Calculated properties

RbLaW2O8 (rubidium lanthanum tungstate) (C2/m)
functional: r2SCAN
E_above_hull: 0.0 meV per atom
E_coh: 6.38 eV/atom
crystal density: 6.77 g/cm^3
heat of formation with spin-orbit effects included: -2.755 eV/atom

CuF2 (Pnma)
functional: r²SCAN+U
E_above_hull: 54 meV per atom
crystal density: 4.80 g/cm^3
measured: CuF2 (P21/c): density 4.85 g/cm³

AlFrO2 (Fd-3m)
functional: r2SCAN
E_above_hull: 0.0 meV per atom
crystal density: 6.80 g/cm^3
heat of formation with spin-orbit effects included: -2.698 eV/atom

C9H8N2S (P43)
functional: r²SCAN+rVV10
E_above_hull: 196 meV per atom
E_coh: 5.05 eV/atom
crystal density: 1.48 g/cm^3

Rb2SrCdBr6 (P21/c)
functional: r²SCAN+rVV10
E_above_hull: 33 meV per atom
E_coh: 3.22 eV/atom
crystal density: 4.10 g/cm^3

AlSr5I5 (C2/m)
functional: r²SCAN+rVV10
E_above_hull: 16 meV per atom
E_coh: 3.25 eV/atom
crystal density: 3.90 g/cm^3
heat of formation with spin-orbit effects included: -1.356 eV/atom

Rb2OsF8 (Imm2)
functional: r2SCAN
E_above_hull: 2 meV per atom
E_coh: 3.86 eV/atom
crystal density: 4.60 g/cm^3
heat of formation with spin-orbit effects included: -2.353 eV/atom

baryte (barium sulfate)
functional: r2SCAN
E_above_hull: 0.0 meV per atom
E_coh: 5.18 eV/atom
crystal density: 4.45 g/cm^3
measured: cohesive energy 5.06 eV per atom (298 K, enthalpy of atomisation at 298.15 K), density 4.49 g/cm³ (298 K)

PbP6N12H4 (Fmm2)
functional: r2SCAN
E_above_hull: 0.0 meV per atom
E_coh: 4.40 eV/atom
crystal density: 3.78 g/cm^3
heat of formation with spin-orbit effects included: -0.475 eV/atom

β-NaOH·4H2O
functional: r²SCAN+rVV10
E_above_hull: 3 meV per atom
E_coh: 3.59 eV/atom
crystal density: 1.55 g/cm^3

FrCoP (C2/m)
functional: r²SCAN+rVV10
E_above_hull: 87 meV per atom
crystal density: 5.63 g/cm^3
heat of formation with spin-orbit effects included: -0.368 eV/atom

UMg2Na2S6 (C2/m)
functional: r2SCAN
E_above_hull: 56 meV per atom
E_coh: 4.13 eV/atom
crystal density: 3.58 g/cm^3
heat of formation with spin-orbit effects included: -1.529 eV/atom

TiAgTlTe3 (P21/m)
functional: r²SCAN+rVV10
E_above_hull: 6 meV per atom
E_coh: 3.52 eV/atom
crystal density: 7.36 g/cm^3
heat of formation with spin-orbit effects included: -0.505 eV/atom

ordered Sr1.5Ca0.5Au (C2/m)
functional: r2SCAN
E_above_hull: 44 meV per atom
E_coh: 2.95 eV/atom
crystal density: 5.15 g/cm^3
heat of formation with spin-orbit effects included: -0.570 eV/atom

C12H11CdCl2N5O3 (P-1)
functional: r²SCAN+rVV10
E_above_hull: 327 meV per atom
E_coh: 4.75 eV/atom
crystal density: 2.06 g/cm^3

ZnCrVO4 (Imma)
functional: r²SCAN+U
E_above_hull: 5 meV per atom
crystal density: 5.26 g/cm^3